Simulation summary

orthorhombic perovskite SmRhO₃; r²SCAN shifted to the HSE06 gap (remark: 4f levels left out); computed onset above band gap: 0.26 eV; onset of direct absorption at 10 per μm: 2.94 eV; direct absorption at 589 nm: 0.00 per μm; efficiency of an ideal solar cell 0.5 μm thick by direct absorption: 9.2 %
Na₂AgPaTe₄ (P2/m); r²SCAN+rVV10 shifted to the HSE06 gap; computed onset above band gap: 0.14 eV; onset of direct absorption at 10 per μm: 1.39 eV; direct absorption at 589 nm: 21 per μm; efficiency of an ideal solar cell 0.5 μm thick by direct absorption: 26.5 %
RbFeTeO6 (P312); r²SCAN+U shifted to the HSE06 gap; computed onset above band gap: 0.05 eV; onset of direct absorption at 10 per μm: 2.76 eV; direct absorption at 589 nm: 0.00 per μm; efficiency of an ideal solar cell 0.5 μm thick by direct absorption: 8.0 %
Ba₃YAs₃ (P2₁/c); r²SCAN+rVV10 shifted to the HSE06 gap; computed onset above band gap: 0.08 eV; onset of direct absorption at 10 per μm: 2.29 eV; direct absorption at 589 nm: 5.2 per μm; efficiency of an ideal solar cell 0.5 μm thick by direct absorption: 20.5 %
NaV2O4 (C2/c); r²SCAN+U shifted to the HSE06 gap; computed onset above band gap: 0.01 eV; onset of direct absorption at 10 per μm: 1.54 eV; efficiency of an ideal solar cell 0.5 μm thick by direct absorption: 32.3 %
K2SrCdP2 (Pmc21); r²SCAN+rVV10 shifted to the HSE06 gap; computed onset above band gap: 0.06 eV; onset of direct absorption at 10 per μm: 2.54 eV; direct absorption at 589 nm: 4.9 per μm; efficiency of an ideal solar cell 0.5 μm thick by direct absorption: 30.3 %
Li₂Ti₂CoRhSi₂ (P4̄m2); r²SCAN shifted to the HSE06 gap; computed onset above band gap: 0.48 eV; onset of direct absorption at 10 per μm: 2.22 eV; direct absorption at 589 nm: 1.3 per μm; efficiency of an ideal solar cell 0.5 μm thick by direct absorption: 15.1 %
1T-HfSe₂ (P3̄m1); r²SCAN+rVV10 shifted to the HSE06 gap; computed onset above band gap: 1.10 eV; onset of direct absorption at 10 per μm: 2.32 eV; direct absorption at 589 nm: 0.00 per μm; efficiency of an ideal solar cell 0.5 μm thick by direct absorption: 7.3 %
Ca₅Te₄Se (Immm); r²SCAN+rVV10 shifted to the HSE06 gap; computed onset above band gap: 1.06 eV; onset of direct absorption at 10 per μm: 3.51 eV; direct absorption at 589 nm: 0.00 per μm; efficiency of an ideal solar cell 0.5 μm thick by direct absorption: 1.7 %
KPdPaS₃ (Cmcm); r²SCAN shifted to the HSE06 gap; computed onset above band gap: 0.32 eV; onset of direct absorption at 10 per μm: 1.99 eV; direct absorption at 589 nm: 7.2 per μm; efficiency of an ideal solar cell 0.5 μm thick by direct absorption: 20.5 %
Mn₂ZrO₆ (C2/m); r²SCAN+U shifted to the HSE06 gap; computed onset above band gap: 0.12 eV; onset of direct absorption at 10 per μm: 2.69 eV; direct absorption at 589 nm: 0.00 per μm; efficiency of an ideal solar cell 0.5 μm thick by direct absorption: 10.3 %
NaMgCo₂F₈ (Cmmm); r²SCAN+U shifted to the HSE06 gap; computed onset above band gap: 0.04 eV; onset of direct absorption at 10 per μm: 0.61 eV; direct absorption at 589 nm: 0.064 per μm
CsRbTiSe₂S (C2/m); r²SCAN+rVV10 shifted to the HSE06 gap; computed onset above band gap: 0.07 eV; onset of direct absorption at 10 per μm: 3.16 eV; direct absorption at 589 nm: 0.00 per μm; efficiency of an ideal solar cell 0.5 μm thick by direct absorption: 15.1 %
CsNpPo₂ (P6₃/mmc); r²SCAN+rVV10 shifted to the HSE06 gap; computed onset above band gap: 0.26 eV; onset of direct absorption at 10 per μm: 2.24 eV; direct absorption at 589 nm: 7.1 per μm; efficiency of an ideal solar cell 0.5 μm thick by direct absorption: 21.3 %
C₂₂H₁₆Cl₄CuS₁₈ (P1̄); r²SCAN+rVV10 shifted to the HSE06 gap; computed onset above band gap: 0.00 eV; onset of direct absorption at 10 per μm: 0.85 eV; direct absorption at 589 nm: 5.4 per μm; efficiency of an ideal solar cell 0.5 μm thick by direct absorption: 25.4 %
(HCl)(Cl₂) (P1̄); r²SCAN+rVV10 shifted to the HSE06 gap; computed onset above band gap: 0.24 eV; onset of direct absorption at 10 per μm: 5.15 eV; direct absorption at 589 nm: 0.00 per μm; efficiency of an ideal solar cell 0.5 μm thick by direct absorption: 0.0 %
CaBiS₂F (P4/nmm); r²SCAN shifted to the HSE06 gap+SOC; computed onset above band gap: 0.00 eV; efficiency of an ideal solar cell 0.5 μm thick by direct absorption: 17.8 %
Ba₂CdUS₅ (Cmc2₁); r²SCAN+rVV10 shifted to the HSE06 gap; computed onset above band gap: 0.13 eV; onset of direct absorption at 10 per μm: 2.94 eV; direct absorption at 589 nm: 0.00 per μm
orthorhombic perovskite BaPbO₃; r²SCAN shifted to the HSE06 gap; computed onset above band gap: 0.55 eV; onset of direct absorption at 10 per μm: 1.50 eV; direct absorption at 589 nm: 13 per μm; efficiency of an ideal solar cell 0.5 μm thick by direct absorption: 10.1 %
SrTcO4I (C2/m); r²SCAN+rVV10 shifted to the HSE06 gap; computed onset above band gap: 0.14 eV; onset of direct absorption at 10 per μm: 2.47 eV; direct absorption at 589 nm: 0.00 per μm; efficiency of an ideal solar cell 0.5 μm thick by direct absorption: 16.4 %
Rb2Se3 (Cmc21); r²SCAN+rVV10 shifted to the HSE06 gap; computed onset above band gap: 0.13 eV; onset of direct absorption at 10 per μm: 2.13 eV; direct absorption at 589 nm: 9.7 per μm; efficiency of an ideal solar cell 0.5 μm thick by direct absorption: 26.0 %
Rb₆O₂BrCl (Cmmm); r²SCAN+rVV10 shifted to the HSE06 gap; computed onset above band gap: 0.08 eV; onset of direct absorption at 10 per μm: 4.74 eV; direct absorption at 589 nm: 2.0 per μm; efficiency of an ideal solar cell 0.5 μm thick by direct absorption: 21.3 %
WSe₂ (P6₃mc); r²SCAN+rVV10 shifted to the HSE06 gap; computed onset above band gap: 0.41 eV; onset of direct absorption at 10 per μm: 2.04 eV; direct absorption at 589 nm: 13 per μm; efficiency of an ideal solar cell 0.5 μm thick by direct absorption: 17.3 %
CuGeF₅ (Immm); r²SCAN shifted to the HSE06 gap; computed onset above band gap: 0.01 eV; onset of direct absorption at 10 per μm: 1.56 eV; direct absorption at 589 nm: 9.6 per μm; efficiency of an ideal solar cell 0.5 μm thick by direct absorption: 30.9 %
NaNi₃O₆ (C2/m); r²SCAN+U shifted to the HSE06 gap; computed onset above band gap: 0.07 eV; onset of direct absorption at 10 per μm: 3.20 eV; direct absorption at 589 nm: 0.00 per μm; efficiency of an ideal solar cell 0.5 μm thick by direct absorption: 13.0 %
ZnSeBr (P2/m); r²SCAN+rVV10 shifted to the HSE06 gap; computed onset above band gap: 0.27 eV; onset of direct absorption at 10 per μm: 4.53 eV; direct absorption at 589 nm: 0.00 per μm; efficiency of an ideal solar cell 0.5 μm thick by direct absorption: 6.0 %
C₁₂H₃₆Cl₂MoP₄ (I4̄2m); r²SCAN+rVV10 shifted to the HSE06 gap; computed onset above band gap: 0.06 eV; onset of direct absorption at 10 per μm: 4.54 eV; direct absorption at 589 nm: 0.00 per μm; efficiency of an ideal solar cell 0.5 μm thick by direct absorption: 2.6 %
BaYOsO₆ (P312); r²SCAN shifted to the HSE06 gap; computed onset above band gap: 0.16 eV; onset of direct absorption at 10 per μm: 1.46 eV; direct absorption at 589 nm: 0.00 per μm; efficiency of an ideal solar cell 0.5 μm thick by direct absorption: 15.4 %
Tl₃SmSb₂Se₆ (C2/m); r²SCAN+rVV10 shifted to the HSE06 gap (remark: 4f levels left out); computed onset above band gap: 0.46 eV; onset of direct absorption at 10 per μm: 1.87 eV; direct absorption at 589 nm: 20 per μm; efficiency of an ideal solar cell 0.5 μm thick by direct absorption: 21.2 %
FeSi2 (Cmce); r²SCAN shifted to the HSE06 gap; computed onset above band gap: 0.28 eV; onset of direct absorption at 10 per μm: 2.02 eV; direct absorption at 589 nm: 19 per μm; efficiency of an ideal solar cell 0.5 μm thick by direct absorption: 21.0 %
PtSnS₄ (C2/m); r²SCAN+rVV10 shifted to the HSE06 gap; computed onset above band gap: 0.43 eV; onset of direct absorption at 10 per μm: 2.42 eV; direct absorption at 589 nm: 0.00 per μm; efficiency of an ideal solar cell 0.5 μm thick by direct absorption: 11.6 %
BiAuOS (P2₁); r²SCAN shifted to the HSE06 gap+SOC; computed onset above band gap: 0.21 eV; onset of direct absorption at 10 per μm: 2.32 eV; direct absorption at 589 nm: 2.6 per μm; efficiency of an ideal solar cell 0.5 μm thick by direct absorption: 23.5 %